DFT results

Formula  Symmetry  Method  Remark  Result
NiFe  R-3m  PET-OMat-S (machine-learned potential)  -  unit cell volume (hexagonal axes, Z = 3) 67.31 Å³
InF3  R-3c  GGA-PBEsol  doubtful  unit cell volume (hexagonal axes, Z = 6) 360.4 Å³
PdRuSi2  Pmc21  GGA-PBE  -  unit cell volume (Z = 2) 113.9 Å³
Cs2LiThBr6  R-3m  r2SCAN+rVV10  -  unit cell volume (hexagonal axes) 1042 Å³; number of atoms in the cell 30; volume per atom 34.72 Å³
Sc6NiPd2Zn3  Cmmm  HSE  -  unit cell volume 433.5 Å³; number of atoms in the cell 24
Cs3KRb2Au3F3  Cm  GGA-PBEsol  -  unit cell volume 740.3 Å³; number of atoms in the cell 24
IrCu6  R-3m  DFT-LDA  -  unit cell volume (hexagonal axes) 240.5 Å³; number of formula units Z 3
Hf3ZrO8  I-42m  MACE-MPA-0 (machine-learned potential)  -  unit cell volume 273.7 Å³; number of formula units Z 2
alpha-Co  P63/mmc  GGA-PBEsol  -  unit cell volume 20.66 Å³; number of atoms in the cell 2; volume per atom 10.33 Å³
MgCu2Se2  P-4m2  rSCAN  -  unit cell volume 97.67 Å³; number of atoms in the cell 5
W2MoS5Se  Cm  GFN1-xTB (tight binding)  doubtful: it relaxed to a cell whose proportions differ from the given one's by over 8%  unit cell volume 312.6 Å³; number of atoms in the cell 18; volume per atom 17.37 Å³
C3H7N2NaO5  P212121  r2SCAN+rVV10  -  unit cell volume 637.2 Å³; number of atoms in the cell 72; volume per atom 8.850 Å³
CdSnBiSb  R3m  r2SCAN+rVV10  -  unit cell volume (hexagonal axes) 433.9 Å³; number of formula units Z 3
RbCdIrI2Br2Cl2  P1  PET-MAD-S 1.6 (machine-learned potential)  -  unit cell volume 311.6 Å³; number of formula units Z 1
GdBeB  P-6m2  r²SCAN  -  unit cell volume 43.59 Å³; number of formula units Z 1
BaLaPd4In2  P-6m2  r²SCAN  -  unit cell volume 191.7 Å³; number of atoms in the cell 8